DFT results

orthorhombic NaCuO₂ (Cmcm, no. 63) by r2SCAN meta-GGA -> net moment per formula unit 0.00 μB